crystal; symmetry; case; functional; remark; result
orthorhombic Cs₃PO₃F₂; Fmm2; -; HSE06; -; "theoretical E_g^dir 6.27 eV; theoretical E_g^SOC 6.27 eV"
MgMo2Si2; P4/mbm; (301) surface; r²SCAN; -; γ_surf 2.3 J/m2
monoclinic bismuth ruthenium selenide BiRuSe; P2₁/c; -; r²SCAN + SOC; The undoped crystal's own electrons and holes change the coefficient by 10 μV/K or more up to 10¹⁹ per cm³ at 600 K and up to 10²⁰ at 900 K, and the second set's often at heavier doping and lower temperature too. Those values, of which some even have their sign reversed, hang on the gap, and on giving electrons and holes the same relaxation time. r2SCAN usually makes a gap too narrow. HSE06 gives these bands a gap of 0.80 eV; "largest principal value of the undoped σ/τ tensor at 300 K 0.00070 ×10¹⁸ per Ω m s; largest principal value of the undoped σ/τ tensor at 600 K 0.18 ×10¹⁸ per Ω m s; largest principal value of the undoped σ/τ tensor at 900 K 1.5 ×10¹⁸ per Ω m s; relaxation-time-normalized conductivity at 300 K (undoped, second-highest principal value) 0.00066 ×10¹⁸ per Ω m s; relaxation-time-normalized conductivity at 600 K (undoped, second-highest principal value) 0.15 ×10¹⁸ per Ω m s; relaxation-time-normalized conductivity at 900 K (undoped, second-highest principal value) 1.2 ×10¹⁸ per Ω m s"
orthorhombic barium digermanate; Cmce; F incorporated on the O sublattice, 8e site, x = 0.25, y = 0.25, z = 0.25, in the growth limit that most favours the defect; r²SCAN with HSE06 band edges; -; formation energy (E_F = E_g/2) -0.39 eV
triclinic LiAlPO₅H; P1̄; -; r²SCAN; -; E_f -2.6 eV per atom
monoclinic Sc₆AsP₅; C2/m; -; r²SCAN; -; volume 19 Å^3/atom
tetragonal intermetallic Hf₄Ru₅Ga; P4/mmm; -; r²SCAN; -; "Bader partial charge averaged over Hf sites 1.59 e; Bader partial charge averaged over Ru sites -1.34 e; Bader partial charge averaged over Ga sites 0.35 e"
cubic GaP (111)B deposited on tetragonal TeO₂ (110); -; -; r²SCAN+rVV10; -; "separation work 1.20 J/m2; shortest nearest-neighbor distance across the interface 1.83 Å; interfacial dipole shift 0.784 eV"
monoclinic intermetallic MgPdAg; Cm; -; r²SCAN; -; "lightness (L*) 83; CIELAB a* (+ red, − green) 1; colour coordinate b* 7; colour coordinate C* (CIELAB) 8"
Zr2Co2Al; P4/mbm; neutral O interstitial, 30-atom cell; r²SCAN; -; electronic density of states near the Fermi level (within about 0.4 eV) 0.795 states/eV per atom
monoclinic BiHSe₂O₆; Cc; Cl incorporated on the O sublattice, 4a (0.24, 0.23, 0.13); r²SCAN+rVV10 with HSE06 band edges; -; "0–0 transition energy for hole capture starting from charge state -1 2.50 eV; reorganization energy for hole capture by the q = -1 defect 1.22 eV; avg. phonon energy (h⁺ capture at q = -1) 42 meV; classical hole capture barrier from the configuration coordinate diagram (initial charge -1) 0.33 eV; PL peak position for radiative hole capture by the -1 charge state 1.27 eV; emission FWHM at 300 K for hole capture in charge state -1 0.65 eV"
trigonal ordered Cd₀.₂₅Zn₀.₇₅Se₀.₇₅Te₀.₂₅; P3m1; (112̄0) facet, 8.2 Å thick film; HSE06; -; "mean nearest-neighbour (NN) spacing 2.472 Å; film thickness (nucleus to nucleus) 7.553 Å; minimum distance between any two atoms 2.380 Å"
hexagonal titanium ditelluride; P6₃mc; -; optPBE-vdW; -; electronic density of states near the Fermi level (within about 0.2 eV) 0.518 states/eV per atom
tetragonal intermetallic Zr₄MnBi₂; I4/mcm; -; r²SCAN; -; D(E_F) with spin-orbit interaction 0.41 per eV per atom
monoclinic tantalum chromium selenide Ta₂CrSe₆; C2/m; -; LDA; doubtful: it includes the strain energy of another functional's geometry; E_f -0.6 eV per atom
tetragonal strontium lutetium oxide Sr₃Lu₂O₆; I4/mmm; -; r²SCAN; -; density ρ 6.55 g/cm3
monoclinic ordered Co₂AlSi₁.₅Ge₀.₅; Cm; at a pressure of 10 GPa; LDA; -; electronic density of states near the Fermi level (within about 0.2 eV) 0.280 states/eV per atom
cubic intermetallic PuIn₃; Pm3̄m; -; PBEsol; "not the ground state; doubtful"; "electronic density of states near the Fermi level (within about 0.2 eV) 2.394 states/eV per atom; spin polarisation near the Fermi level 78.04 %; maximum spin magnetic moment on a single atom 5.258 μ_B"
monoclinic silver platinum selenide Ag₂Pt₃Se₈; C2/m; -; r²SCAN; -; D(E_F) with spin-orbit interaction 0.42 per eV per atom
monoclinic lutetium tungsten nitride LuWN₃; Pm; -; PBEsol; doubtful; "κ_l,avg (300 K) 16.54 W/m-K; lattice thermal conductivity (κ_xx + κ_yy + κ_zz)/3 at 300 K with one isotope per element 16.59 W/m-K"
orthorhombic calcium zirconium oxide; -; Ca 2p3/2 XPS peak; HSE06; -; core-level-to-VBM binding energy difference 342.56 eV
Bi6AmO12; R-3; -; r²SCAN; -; magnetization 0.11 T
monoclinic La₄N₂Se₃; C2/c; Br incorporated on the Se sublattice, 8f (0.12, 0.13, 0.54), growth conditions giving the lowest defect formation energy; r²SCAN+rVV10 with HSE06 band edges; further charges may be stable; formation energy at the VBM for charge state +1 -2.26 eV
hexagonal intermetallic BaNi₃Au₂; P6/mmm; -; r²SCAN; -; highest nuclear quadrupole resonance frequency of nickel 4.52 MHz
triclinic strontium metasilicate; P1̄; Si interstitial; r²SCAN with HSE06 band edges; -; "transition level ε(2+/4+) measured from the VBM 2.63 eV; transition level ε(2+/4+) measured down from the CBM 3.56 eV; transition level ε(1+/2+) measured from the VBM 4.06 eV; transition level ε(1+/2+) measured down from the CBM 2.13 eV; transition level ε(0/1+) measured from the VBM 4.07 eV; donor ionization energy (0/1+) 2.12 eV"
A15 niobium-germanium; -; dilute C incorporated on the Ge sublattice; r²SCAN; -; "solution enthalpy at the solid solubility limit 3.86 eV; change in volume on solute incorporation -3.6 Å³ per solute atom"
tetragonal ordered AgIn₀.₅Al₀.₅Se₂; I4̄; -; HSE06 + SOC; -; thermopower of the undoped material at 900 K assuming DOS-proportional scattering -858 uV/K
trigonal lithium hexafluoroplumbate; P3̄1m; -; revTPSS; doubtful; hole effective mass (harmonic mean over directions) 6.032 m0
KBi2VO6; Cc; -; r²SCAN+rVV10; -; "density ρ 6.14 g/cm3; E_coh per atom 4.77 eV per atom"
tetragonal IrNiLa₂B₂N₂; P4̄m2; -; r²SCAN; -; "Bader partial charge averaged over La sites 1.74 e; Bader partial charge averaged over Ni sites -0.04 e; Bader partial charge averaged over Ir sites -0.88 e; Bader partial charge averaged over B sites 0.73 e; Bader partial charge averaged over N sites -2.01 e"
monoclinic C₁₈H₁₃BrO₂S; P2₁; -; r²SCAN+rVV10; -; electron effective mass along a 13 m0
orthorhombic intermetallic Y₃Zn₉In₂; Immm; -; r²SCAN; metallic, and in good metals electrons carry most of the heat; "B/G ratio 1.75; speed of longitudinal sound waves 4.51 km s⁻¹; shear wave velocity 2.57 km s⁻¹; average elastic wave velocity v_m 2.85 km s⁻¹; Debye characteristic temperature 320 K; amorphous limit of the lattice thermal conductivity 0.76 W/m-K"